Simulation summary

With r2SCAN, we obtain for YPt5As (space group P4/mmm) a conventional cell volume (Z = 1) of 119.4 Å³.

Calculations on BAl2P3 (space group Imm2) with PET-OMAD-S+D3(BJ) (machine-learned potential) yield a volume of the conventional unit cell (Z = 2) of 200.7 Å³.

Calculations on ZrRuZn2 (space group P4/mmm) with PET-OMat-S (machine-learned potential) yield a volume of the unit cell of 64.47 Å³, a number of formula units Z of 1 and a volume per atom of 16.12 Å³.

Calculations on In2Sb2Se3Te3 (space group Imm2) with r2SCAN yield a cell volume V of 574.0 Å³, a number of formula units Z of 2 and a volume per atom of 28.70 Å³.

Calculations on HfAuCu4 (space group F-43m) with optB86b-vdW yield a unit cell volume (24 atoms) of 329.4 Å³.

With HISS, we obtain for KGaGeSeS3 (space group P1) a unit cell volume of 187.4 Å³ and a number of formula units Z of 1.

Calculations on ThBi2 (space group P4/nmm) with r²SCAN+rVV10 yield a cell volume V (6 atoms) of 191.0 Å³.

With PBEsol, we obtain for Heusler ScPt2Al a volume of the unit cell (16 atoms) of 252.3 Å³.